Ge0.2Si0.3Te0.19Se0.31 glass by r2SCAN+rVV10 (remark: a learned potential made the glass) → Born effective charge averaged over Ge atoms 1.33 e, Born effective charge averaged over Se atoms -1.57 e, Born effective charge averaged over Si atoms 1.49 e, Born effective charge averaged over Te atoms -1.28 e
Ta0.59Y0.22La0.19O2.09 glass by r2SCAN+rVV10 (remark: a learned potential made the glass) → Born effective charge averaged over La atoms 4.37 e, Born effective charge averaged over O atoms -2.43 e, Born effective charge averaged over Ta atoms 5.73 e, Born effective charge averaged over Y atoms 4.06 e
Sn0.57Zn0.43Ox glass by r2SCAN+rVV10 (remark: a learned potential made the glass) → Born effective charge averaged over O atoms -2.07 e, Born effective charge averaged over Sn atoms 4.05 e, Born effective charge averaged over Zn atoms 2.20 e
silicon aluminum oxynitride glass (Al/(Si+Al) = 0.18, N/(N+O) = 0.23) by r2SCAN+rVV10 (remark: a learned potential made the glass) → Born effective charge averaged over Al atoms 2.71 e, Born effective charge averaged over N atoms -2.03 e, Born effective charge averaged over O atoms -1.73 e, Born effective charge averaged over Si atoms 3.16 e
silicon aluminum oxynitride glass (Al/(Si+Al) = 0.27, N/(N+O) = 0.43) by r2SCAN+rVV10 (remark: a learned potential made the glass) → Born effective charge averaged over Al atoms 2.79 e, Born effective charge averaged over N atoms -2.22 e, Born effective charge averaged over O atoms -1.88 e, Born effective charge averaged over Si atoms 3.23 e
Hf0.68Nb0.17Si0.15O2.08 glass by r2SCAN+rVV10 (remark: a learned potential made the glass) → Born effective charge averaged over Hf atoms 4.99 e, Born effective charge averaged over Nb atoms 5.68 e, Born effective charge averaged over O atoms -2.35 e, Born effective charge averaged over Si atoms 3.67 e
amorphous Si85Al15 oxynitride with 52% N by r2SCAN+rVV10 (remark: a learned potential made the glass) → Born effective charge averaged over Al atoms 2.85 e, Born effective charge averaged over N atoms -2.27 e, Born effective charge averaged over O atoms -1.91 e, Born effective charge averaged over Si atoms 3.26 e
aluminum hafnium silicon oxynitride glass (Hf/(Al+Hf+Si) = 0.32, Si/(Al+Hf+Si) = 0.16, N/(N+O) = 0.1) by r2SCAN+rVV10 (remark: a learned potential made the glass) → Born effective charge averaged over Al atoms 2.89 e, Born effective charge averaged over Hf atoms 4.62 e, Born effective charge averaged over N atoms -2.41 e, Born effective charge averaged over O atoms -2.08 e, Born effective charge averaged over Si atoms 3.37 e
Zn0.4Al0.31Ga0.29O1.3 glass by r2SCAN+rVV10 (remark: a learned potential made the glass) → Born effective charge averaged over Al atoms 2.72 e, Born effective charge averaged over Ga atoms 2.84 e, Born effective charge averaged over O atoms -1.92 e, Born effective charge averaged over Zn atoms 2.07 e
Ti0.7Si0.15Ge0.09La0.06O1.97 glass by r2SCAN+rVV10 (remark: a learned potential made the glass) → Born effective charge averaged over Ge atoms 4.02 e, Born effective charge averaged over La atoms 4.42 e, Born effective charge averaged over O atoms -2.38 e, Born effective charge averaged over Si atoms 3.87 e, Born effective charge averaged over Ti atoms 4.96 e
Zr0.51Bi0.3Ti0.19O1.85 glass by r2SCAN+rVV10 (remark: a learned potential made the glass) → Born effective charge averaged over Bi atoms 4.26 e, Born effective charge averaged over O atoms -2.65 e, Born effective charge averaged over Ti atoms 4.89 e, Born effective charge averaged over Zr atoms 5.31 e
Ge0.31Se0.57S0.12 glass by r2SCAN+rVV10 (remark: a learned potential made the glass) → Born effective charge averaged over Ge atoms 2.38 e, Born effective charge averaged over S atoms -1.48 e, Born effective charge averaged over Se atoms -0.98 e
As–S glass (40 at.% As and 60 at.% S) by r2SCAN+rVV10 (remark: a learned potential made the glass) → Born effective charge averaged over As atoms 1.99 e, Born effective charge averaged over S atoms -1.33 e
Sn0.63In0.37Ox glass by r2SCAN+rVV10 (remark: a learned potential made the glass) → Born effective charge averaged over In atoms 3.38 e, Born effective charge averaged over O atoms -2.11 e, Born effective charge averaged over Sn atoms 4.07 e
As0.4Te0.25S0.35 glass by r2SCAN+rVV10 (remark: a learned potential made the glass) → Born effective charge averaged over As atoms 1.60 e, Born effective charge averaged over S atoms -1.51 e, Born effective charge averaged over Te atoms -0.42 e
amorphous Si95Al5 oxynitride with 24% N by r2SCAN+rVV10 (remark: a learned potential made the glass) → Born effective charge averaged over Al atoms 2.69 e, Born effective charge averaged over N atoms -2.01 e, Born effective charge averaged over O atoms -1.73 e, Born effective charge averaged over Si atoms 3.20 e
In0.49Ga0.19Sn0.18Zn0.14O1.52 glass by r2SCAN+rVV10 (remark: a learned potential made the glass) → Born effective charge averaged over Ga atoms 3.00 e, Born effective charge averaged over In atoms 3.27 e, Born effective charge averaged over O atoms -2.10 e, Born effective charge averaged over Sn atoms 4.01 e, Born effective charge averaged over Zn atoms 2.16 e
amorphous Ge86Ti14 oxide by r2SCAN+rVV10 (remark: a learned potential made the glass) → Born effective charge averaged over Ge atoms 3.39 e, Born effective charge averaged over O atoms -1.74 e, Born effective charge averaged over Ti atoms 4.07 e
amorphous Zn71Ga15In14 oxide by r2SCAN+rVV10 (remark: a learned potential made the glass) → Born effective charge averaged over Ga atoms 2.82 e, Born effective charge averaged over In atoms 3.13 e, Born effective charge averaged over O atoms -2.05 e, Born effective charge averaged over Zn atoms 2.09 e
Ge0.27Se0.73 glass by r2SCAN+rVV10 (remark: a learned potential made the glass) → Born effective charge averaged over Ge atoms 2.37 e, Born effective charge averaged over Se atoms -0.88 e
amorphous Ge78Pb22 oxide by r2SCAN+rVV10 (remark: a learned potential made the glass) → Born effective charge averaged over Ge atoms 3.37 e, Born effective charge averaged over O atoms -1.82 e, Born effective charge averaged over Pb atoms 2.80 e
Ta0.74La0.19Si0.07O2.28 glass by r2SCAN+rVV10 (remark: a learned potential made the glass) → Born effective charge averaged over La atoms 4.49 e, Born effective charge averaged over O atoms -2.41 e, Born effective charge averaged over Si atoms 3.73 e, Born effective charge averaged over Ta atoms 5.89 e
Ti0.67Nb0.27Ta0.06O2.17 glass by r2SCAN+rVV10 (remark: a learned potential made the glass) → Born effective charge averaged over Nb atoms 6.33 e, Born effective charge averaged over O atoms -2.62 e, Born effective charge averaged over Ta atoms 6.74 e, Born effective charge averaged over Ti atoms 5.33 e
amorphous Ta58La42 oxide by r2SCAN+rVV10 (remark: a learned potential made the glass) → Born effective charge averaged over La atoms 4.38 e, Born effective charge averaged over O atoms -2.46 e, Born effective charge averaged over Ta atoms 5.69 e
amorphous Al40Si40Ca20 oxide by r2SCAN+rVV10 (remark: a learned potential made the glass) → Born effective charge averaged over Al atoms 2.64 e, Born effective charge averaged over Ca atoms 2.38 e, Born effective charge averaged over O atoms -1.73 e, Born effective charge averaged over Si atoms 3.09 e
Ta0.67Ti0.13Ge0.12Hf0.08O2.33 glass by r2SCAN+rVV10 (remark: a learned potential made the glass) → Born effective charge averaged over Ge atoms 4.11 e, Born effective charge averaged over Hf atoms 5.27 e, Born effective charge averaged over O atoms -2.43 e, Born effective charge averaged over Ta atoms 6.12 e, Born effective charge averaged over Ti atoms 4.94 e
amorphous Ge38Sb6Te29Se27 by r2SCAN+rVV10 (remark: a learned potential made the glass) → Born effective charge averaged over Ge atoms 2.09 e, Born effective charge averaged over Sb atoms 3.40 e, Born effective charge averaged over Se atoms -1.96 e, Born effective charge averaged over Te atoms -1.64 e
Zr0.53Ta0.4Lu0.07O2.16 glass by r2SCAN+rVV10 (remark: a learned potential made the glass) → Born effective charge averaged over Lu atoms 3.91 e, Born effective charge averaged over O atoms -2.52 e, Born effective charge averaged over Ta atoms 5.94 e, Born effective charge averaged over Zr atoms 5.29 e
Ta0.51Al0.49O2.01 glass by r2SCAN+rVV10 (remark: a learned potential made the glass) → Born effective charge averaged over Al atoms 3.10 e, Born effective charge averaged over O atoms -2.13 e, Born effective charge averaged over Ta atoms 5.40 e
amorphous Zr59Hf41 oxide by r2SCAN+rVV10 (remark: a learned potential made the glass) → Born effective charge averaged over Hf atoms 5.07 e, Born effective charge averaged over O atoms -2.57 e, Born effective charge averaged over Zr atoms 5.16 e
silicon boron oxynitride glass (B/(Si+B) = 0.16, N/(N+O) = 0.74) by r2SCAN+rVV10 (remark: a learned potential made the glass) → Born effective charge averaged over B atoms 2.15 e, Born effective charge averaged over N atoms -2.29 e, Born effective charge averaged over O atoms -1.96 e, Born effective charge averaged over Si atoms 3.28 e
Ga0.05As0.3Sb0.15Se0.5 glass by r2SCAN+rVV10 (remark: a learned potential made the glass) → Born effective charge averaged over As atoms 0.96 e, Born effective charge averaged over Ga atoms 2.55 e, Born effective charge averaged over Sb atoms 2.79 e, Born effective charge averaged over Se atoms -1.64 e